Computed values

rhombohedral InSc2S [R3m] was studied in DFT-r2SCAN, where its CIE 1976 lightness equals 77, its CIELAB a* equals 0.00, its CIELAB b* equals 4 and its CIELAB chroma C* equals 4.
Within DFT-r2SCAN, tetragonal GaAu2AgBa [I-4m2] is found to have a CIE 1976 lightness of 83, a CIELAB a* of -1, a CIELAB b* of 7 and a CIELAB chroma C* of 7.
Within DFT-r2SCAN, hexagonal CuSmSi [P6_3/mmc] is found to have a CIE 1976 lightness of 69, a CIELAB a* of 13, a CIELAB b* of 12 and a CIELAB chroma C* of 18.
Within DFT-r2SCAN, tetragonal Co2HfMg [P4/mmm] is found to have a CIE 1976 lightness of 77, a CIELAB a* of -1, a CIELAB b* of 2 and a CIELAB chroma C* of 2.
Within DFT-r2SCAN, monoclinic WAs2 [C2/m] is found to have a CIE 1976 lightness of 73, a CIELAB a* of 0.00, a CIELAB b* of 1 and a CIELAB chroma C* of 1.
Within DFT-r2SCAN, V2CrMn [P4/mmm] is found to have a CIE 1976 lightness of 77, a CIELAB a* of 1, a CIELAB b* of -4 and a CIELAB chroma C* of 4.
tetragonal PtBaAs [I4_1md] was studied in r2SCAN+rVV10, where its CIE 1976 lightness equals 71, its CIELAB a* equals -2, its CIELAB b* equals 12 and its CIELAB chroma C* equals 12.
Within DFT-r2SCAN, monoclinic Zn4La3Si2 [C2/m] is found to have a CIE 1976 lightness of 75, a CIELAB a* of -1, a CIELAB b* of 7 and a CIELAB chroma C* of 7.
Within DFT-r2SCAN, tetragonal GaPd2LaSi [P4/nmm] is found to have a CIE 1976 lightness of 78, a CIELAB a* of 0.00, a CIELAB b* of 10 and a CIELAB chroma C* of 10.
Within DFT-r2SCAN, monoclinic AlNi [C2/m] is found to have a CIE 1976 lightness of 70, a CIELAB a* of 1, a CIELAB b* of -2 and a CIELAB chroma C* of 2.
monoclinic Au6ScY2 [C2/m] was studied in DFT-r2SCAN, where its CIE 1976 lightness equals 75, its CIELAB a* equals 1, its CIELAB b* equals 7 and its CIELAB chroma C* equals 7.
Within DFT-r2SCAN, monoclinic PtO5P [C2/c] is found to have a CIE 1976 lightness of 47, a CIELAB a* of -1, a CIELAB b* of -14 and a CIELAB chroma C* of 14.
tetragonal SnPd6Y [P4/mmm] was studied in DFT-r2SCAN, where its CIE 1976 lightness equals 81, its CIELAB a* equals -1, its CIELAB b* equals 3 and its CIELAB chroma C* equals 3.
tetragonal Ga2InSr2 [P4/mbm] was studied in DFT-r2SCAN, where its CIE 1976 lightness equals 79, its CIELAB a* equals -1, its CIELAB b* equals 5 and its CIELAB chroma C* equals 5.
Gd2Ir2O7 [Fd-3m] was studied in DFT-r2SCAN, where its CIE 1976 lightness equals 47, its CIELAB a* equals -3, its CIELAB b* equals -9 and its CIELAB chroma C* equals 10.
Within DFT-r2SCAN, orthorhombic Cu3La2Ge5 [Ibam] is found to have a CIE 1976 lightness of 81, a CIELAB a* of -1, a CIELAB b* of 2 and a CIELAB chroma C* of 2.
Within DFT-r2SCAN, orthorhombic Sn7Pd2Sr3 [Cmmm] is found to have a CIE 1976 lightness of 79, a CIELAB a* of 1, a CIELAB b* of 5 and a CIELAB chroma C* of 5.
monoclinic Sn2CuCa2 [C2/m] was studied in DFT-r2SCAN, where its CIE 1976 lightness equals 76, its CIELAB a* equals 3, its CIELAB b* equals -1 and its CIELAB chroma C* equals 3.
Within DFT-r2SCAN, rhombohedral In2Sc3 [R-3m] is found to have a CIE 1976 lightness of 75, a CIELAB a* of -1, a CIELAB b* of -2 and a CIELAB chroma C* of 2.
Within DFT-r2SCAN, tetragonal Be2YbSi2 [P4/nmm] is found to have a CIE 1976 lightness of 76, a CIELAB a* of 3, a CIELAB b* of 5 and a CIELAB chroma C* of 6.
rhombohedral Sn2Rh3Mg2 [R-3m] was studied in DFT-r2SCAN, where its CIE 1976 lightness equals 78, its CIELAB a* equals -1, its CIELAB b* equals 13 and its CIELAB chroma C* equals 13.
Within DFT-r2SCAN, cubic Ir2TaLi [Fm-3m] is found to have a CIE 1976 lightness of 77, a CIELAB a* of 9, a CIELAB b* of 14 and a CIELAB chroma C* of 17.
Within DFT-r2SCAN, tetragonal GaIr2SrSi [P4/nmm] is found to have a CIE 1976 lightness of 78, a CIELAB a* of 2, a CIELAB b* of 4 and a CIELAB chroma C* of 4.
Within DFT-r2SCAN, La2InSi2 [Pbam] is found to have a CIE 1976 lightness of 79, a CIELAB a* of -1, a CIELAB b* of 5 and a CIELAB chroma C* of 5.